- Nb6VRu5 (Cmmm): r2SCAN PDOS(EF) of niobium 4d orbitals per eV per atom of Nb 0.88, PDOS(EF) of vanadium 3d orbitals per eV per atom of V 0.32, PDOS(EF) of ruthenium 4d orbitals per eV per atom of Ru 0.71
- AlCuPdSc (F-43m): r2SCAN PDOS(EF) of scandium 3d orbitals per eV per atom of Sc 0.81, PDOS(EF) of palladium 4d orbitals per eV per atom of Pd 0.24, PDOS(EF) of copper 3d orbitals per eV per atom of Cu 0.15, PDOS(EF) of aluminum 3p orbitals per eV per atom of Al 0.49
- La3Ru4Sn13 (Pm-3n): r2SCAN PDOS(EF) of lanthanum 5d orbitals per eV per atom of La 0.36, PDOS(EF) of lanthanum 4f orbitals per eV per atom of La 0.10, PDOS(EF) of ruthenium 4d orbitals per eV per atom of Ru 0.45, PDOS(EF) of tin 5s orbitals per eV per atom of Sn 0.057, PDOS(EF) of tin 5p orbitals per eV per atom of Sn 0.32
- CrRhPt4 (Fddd): r2SCAN PDOS(EF) of chromium 3d orbitals per eV per atom of Cr 1.18, PDOS(EF) of rhodium 4d orbitals per eV per atom of Rh 2.22, PDOS(EF) of platinum 5d orbitals per eV per atom of Pt 1.12
- Ag4Ca4Ba3 (Immm): r2SCAN PDOS(EF) of barium 5d orbitals per eV per atom of Ba 1.20, PDOS(EF) of calcium 3d orbitals per eV per atom of Ca 0.53, PDOS(EF) of silver 4d orbitals per eV per atom of Ag 0.028
- SnCdPt6 (P4/mmm): r2SCAN PDOS(EF) of platinum 5d orbitals per eV per atom of Pt 0.87, PDOS(EF) of cadmium 4d orbitals per eV per atom of Cd 0.012, PDOS(EF) of tin 5s orbitals per eV per atom of Sn 0.078, PDOS(EF) of tin 5p orbitals per eV per atom of Sn 0.11
- Ru5Ta2P (Pbam): r2SCAN PDOS(EF) of tantalum 5d orbitals per eV per atom of Ta 0.15, PDOS(EF) of ruthenium 4d orbitals per eV per atom of Ru 0.40, PDOS(EF) of phosphorus 3p orbitals per eV per atom of P 0.059
- Zn2AgCa3 (P4/mmm): r2SCAN PDOS(EF) of calcium 3d orbitals per eV per atom of Ca 0.69, PDOS(EF) of silver 4d orbitals per eV per atom of Ag 0.029, PDOS(EF) of zinc 3d orbitals per eV per atom of Zn 0.006
- Mo2Mn21C6 (Fm-3m): r2SCAN PDOS(EF) of molybdenum 4d orbitals per eV per atom of Mo 0.37, PDOS(EF) of manganese 3d orbitals per eV per atom of Mn 0.48, PDOS(EF) of carbon 2p orbitals per eV per atom of C 0.080
- Sn3PdLa3 (C2/m): r2SCAN PDOS(EF) of lanthanum 5d orbitals per eV per atom of La 0.89, PDOS(EF) of lanthanum 4f orbitals per eV per atom of La 0.062, PDOS(EF) of palladium 4d orbitals per eV per atom of Pd 0.19, PDOS(EF) of tin 5s orbitals per eV per atom of Sn 0.020, PDOS(EF) of tin 5p orbitals per eV per atom of Sn 0.31
- SnFe6Y12 (Im-3): r2SCAN PDOS(EF) of yttrium 4d orbitals per eV per atom of Y 0.84, PDOS(EF) of iron 3d orbitals per eV per atom of Fe 0.65, PDOS(EF) of tin 5s orbitals per eV per atom of Sn 0.015, PDOS(EF) of tin 5p orbitals per eV per atom of Sn 0.30
- BiGaSr2Sb (Pmmn): r2SCAN+rVV10 PDOS(EF) of strontium 4d orbitals per eV per atom of Sr 0.28, PDOS(EF) of gallium 4s orbitals per eV per atom of Ga 0.077, PDOS(EF) of gallium 4p orbitals per eV per atom of Ga 0.67, PDOS(EF) of bismuth 6s orbitals per eV per atom of Bi 0.027, PDOS(EF) of bismuth 6p orbitals per eV per atom of Bi 0.20, PDOS(EF) of antimony 5s orbitals per eV per atom of Sb 0.003
- SrFe4As12 (Im-3): r2SCAN PDOS(EF) of strontium 4d orbitals per eV per atom of Sr 0.040, PDOS(EF) of iron 3d orbitals per eV per atom of Fe 0.24, PDOS(EF) of arsenic 4s orbitals per eV per atom of As 0.004, PDOS(EF) of arsenic 4p orbitals per eV per atom of As 0.043
- Mo5SiP2 (Immm): r2SCAN PDOS(EF) of molybdenum 4d orbitals per eV per atom of Mo 0.83, PDOS(EF) of silicon 3p orbitals per eV per atom of Si 0.13, PDOS(EF) of phosphorus 3p orbitals per eV per atom of P 0.066
- TiHfN (Pmn2_1): r2SCAN PDOS(EF) of hafnium 5d orbitals per eV per atom of Hf 0.43, PDOS(EF) of titanium 3d orbitals per eV per atom of Ti 0.73, PDOS(EF) of nitrogen 2p orbitals per eV per atom of N 0.071
- Mg14CoCrO16 (Pmmm): r2SCAN+U PDOS(EF) of cobalt 3d orbitals per eV per atom of Co 1.17, PDOS(EF) of chromium 3d orbitals per eV per atom of Cr 0.23, PDOS(EF) of oxygen 2p orbitals per eV per atom of O 0.009
- PbEu (P4/mmm): r2SCAN PDOS(EF) of europium 5d orbitals per eV per atom of Eu 0.30, PDOS(EF) of europium 4f orbitals per eV per atom of Eu 0.19, PDOS(EF) of lead 6s orbitals per eV per atom of Pb 0.027, PDOS(EF) of lead 6p orbitals per eV per atom of Pb 0.30
- W2V2Ta (R-3m): r2SCAN PDOS(EF) of tantalum 5d orbitals per eV per atom of Ta 0.60, PDOS(EF) of vanadium 3d orbitals per eV per atom of V 1.40, PDOS(EF) of tungsten 5d orbitals per eV per atom of W 0.54
- LaYRu4 (R3m): r2SCAN PDOS(EF) of lanthanum 5d orbitals per eV per atom of La 0.25, PDOS(EF) of lanthanum 4f orbitals per eV per atom of La 0.083, PDOS(EF) of yttrium 4d orbitals per eV per atom of Y 0.24, PDOS(EF) of ruthenium 4d orbitals per eV per atom of Ru 1.30
- Au4Cu3Pt (C2/m): r2SCAN PDOS(EF) of platinum 5d orbitals per eV per atom of Pt 0.35, PDOS(EF) of copper 3d orbitals per eV per atom of Cu 0.11, PDOS(EF) of gold 5d orbitals per eV per atom of Au 0.097
- Ag6MgCa5 (Immm): r2SCAN PDOS(EF) of calcium 3d orbitals per eV per atom of Ca 0.65, PDOS(EF) of silver 4d orbitals per eV per atom of Ag 0.028
- NbK2I8 (C2/m): r2SCAN+rVV10 PDOS(EF) of niobium 4d orbitals per eV per atom of Nb 1.21, PDOS(EF) of iodine 5p orbitals per eV per atom of I 0.096
- NiMg3Y (P2_1/m): r2SCAN PDOS(EF) of yttrium 4d orbitals per eV per atom of Y 0.70, PDOS(EF) of nickel 3d orbitals per eV per atom of Ni 0.28
- LaMgCuSn2 (I-4m2): r2SCAN PDOS(EF) of lanthanum 5d orbitals per eV per atom of La 1.10, PDOS(EF) of lanthanum 4f orbitals per eV per atom of La 0.20, PDOS(EF) of copper 3d orbitals per eV per atom of Cu 0.14, PDOS(EF) of tin 5s orbitals per eV per atom of Sn 0.090, PDOS(EF) of tin 5p orbitals per eV per atom of Sn 0.41
- Sn6InMg5 (Immm): r2SCAN PDOS(EF) of indium 5s orbitals per eV per atom of In 0.15, PDOS(EF) of indium 5p orbitals per eV per atom of In 0.23, PDOS(EF) of tin 5s orbitals per eV per atom of Sn 0.070, PDOS(EF) of tin 5p orbitals per eV per atom of Sn 0.41
- trirutile copper(II) tantalate: r2SCAN PDOS(EF) of copper 3d orbitals per eV per atom of Cu 0.63, PDOS(EF) of tantalum 5d orbitals per eV per atom of Ta 0.039, PDOS(EF) of oxygen 2p orbitals per eV per atom of O 0.041
- Zr4FePt (I422): r2SCAN PDOS(EF) of zirconium 4d orbitals per eV per atom of Zr 1.04, PDOS(EF) of iron 3d orbitals per eV per atom of Fe 0.71, PDOS(EF) of platinum 5d orbitals per eV per atom of Pt 0.15
- GaPtTb (Pnma): r2SCAN PDOS(EF) of terbium 5d orbitals per eV per atom of Tb 0.55, PDOS(EF) of platinum 5d orbitals per eV per atom of Pt 0.21, PDOS(EF) of gallium 4s orbitals per eV per atom of Ga 0.043, PDOS(EF) of gallium 4p orbitals per eV per atom of Ga 0.56
- Ag4RuSc5 (P4/mmm): r2SCAN PDOS(EF) of scandium 3d orbitals per eV per atom of Sc 0.75, PDOS(EF) of ruthenium 4d orbitals per eV per atom of Ru 0.25, PDOS(EF) of silver 4d orbitals per eV per atom of Ag 0.062
- InAu5Ca (I-4m2): r2SCAN PDOS(EF) of calcium 3d orbitals per eV per atom of Ca 0.39, PDOS(EF) of gold 5d orbitals per eV per atom of Au 0.067, PDOS(EF) of indium 5s orbitals per eV per atom of In 0.080, PDOS(EF) of indium 5p orbitals per eV per atom of In 0.39
- Pt3Te8 (R-3): r2SCAN+rVV10 PDOS(EF) of platinum 5d orbitals per eV per atom of Pt 0.37, PDOS(EF) of tellurium 5s orbitals per eV per atom of Te 0.037, PDOS(EF) of tellurium 5p orbitals per eV per atom of Te 0.49
- Co3Zr5 (P6_3/mcm): r2SCAN PDOS(EF) of zirconium 4d orbitals per eV per atom of Zr 0.78, PDOS(EF) of cobalt 3d orbitals per eV per atom of Co 0.43